Computed values

Formula  Method  Interfacial energy per unit area (γ_int) [J m-2]
GaN(0001)–Pt3In interface  r2SCAN  0.59